DFT results

HSEsol gives Sr3Al2As4 (space group Pnma) a cell volume V of 928.4 Å³, a number of atoms in the cell of 36 and a volume per atom of 25.79 Å³.